Calculated properties

wurtzite GaN, -2% uniaxial strain along [0001]; PBEsol; softest optical mode frequency at q = 0 (negative if unstable) 138.5 1/cm; orientation-averaged phonon thermal conductivity at 300 K 235.8 W/mK; lattice thermal conductivity perpendicular to the c axis at 300 K 235.6 W/mK; κ_L along the c axis at 300 K 236.1 W/mK; isotropic average of the lattice thermal conductivity tensor at 300 K in the absence of isotopic disorder 318.0 W/mK [experiment: GaN (P63mc): thermal conductivity 2 W/(cm K) (single crystal, 1e+18 carriers per cm³, in the basal plane, 298 K, n-type, laser flash); unstrained GaN (P63mc): thermal conductivity 200 W/(m K) (along c); unstrained GaN (hexagonal, P63mc): thermal conductivity 210 W/(m K)]
Al1 C1 Nb1 W1 in P6₃mc, no. 186; MACE-MPA-0 (machine-learned potential); softest optical mode frequency at q = 0 (negative if unstable) 62.65 1/cm